Simulation summary

Formula; Space group; Case; Method; Remark; Result
orthorhombic La3SbSe6; Cmc2_1; -; r2SCAN+rVV10; -; "average Bader volume of La 22.3 Å^3; average Bader volume of Sb 26.6 Å^3; average Bader volume of Se 34.8 Å^3"
cubic BiCoSe; P2_13; Sb-on-Se substitution, in the growth that favours it most; r2SCAN with HSE06 band edges; -; defect formation energy with E_F halfway between the VBM and CBM 0.74 eV
β-Li2BeSiO4; -; -; DFT-r2SCAN; signs depend on the cell's orientation; "r11 (ionic) 1.03 pm/V; r31 (ionic) -0.58 pm/V; r21 (ionic) -0.47 pm/V; r53 (ionic) -0.38 pm/V; r62 (ionic) -0.39 pm/V; r51 (ionic) -0.06 pm/V"
Cs2SnCl6(111)/InSe(0001) [P6_3/mmc]; -; -; r2SCAN+rVV10 with HSE06 band edges; -; "ΔE_v (film relative to the substrate) -1.94 eV; ΔE_c (film relative to the substrate) 0.85 eV"
triclinic RbZn2(HPO4)(PO4); P-1; Al-on-Zn substitution, site 2i at 0.11 0.12 0.77; DD-RSH-CAM; -; "charge-state transition level (-/+) referenced to the VBM 7.81 eV; charge-state transition level (-/+) under the CBM 1.34 eV"
RbH(110)/InS(101) interface; -; -; r2SCAN+rVV10; -; "work per unit area to separate the interface into two free surfaces 0.826 J m⁻²; shortest nearest-neighbour distance across the interface 1.85 Å; interface dipole barrier -2.95 eV"
Pd8Ga2Sn; Immm; -; DFT-r2SCAN; -; "unscreened plasma energy of the conduction electrons 5.30 eV; minimum unscreened plasma energy over polarizations 5.05 eV; negative of the ratio of the real to the imaginary part of the permittivity at 633 nm 0.34; opaque-surface solar absorptance α_sol 34 %; luminous transmittance T_lum for a 10 nm thin film 23 %; bandwidth of hyperbolic dispersion 0.00 eV"
(101) orthorhombic CaRhIn surface; Pnma; CaRh-terminated, with Ca beneath; DFT-r2SCAN; -; WF 2.98 eV
KTi2Cl7; P21/m; -; DFT-HSE06; -; largest absolute integrated magnetization in any Ti atomic sphere 0.78 μ_B
cubic CsNa2As; Fm-3m; -; DFT-PBEsol; -; ΔE_f -0.28 eV atom⁻¹
bilayer with MgBr2 on top of MgPSe3; -; -; r2SCAN+rVV10 with HSE06 band edges; -; ΔE_c (top layer relative to the bottom layer) 1.39 eV
cherepanovite (RhAs); -; -; DFT-r2SCAN; -; "rms displacement of Rh along the a axis at 298 K 0.073 Å; rms displacement of Rh along the b axis at 298 K 0.083 Å; u_rms,∥c(Rh, 298 K) 0.071 Å; rms displacement of As along the a axis at 298 K 0.071 Å; rms displacement of As along the b axis at 298 K 0.069 Å; u_rms,∥c(As, 298 K) 0.069 Å"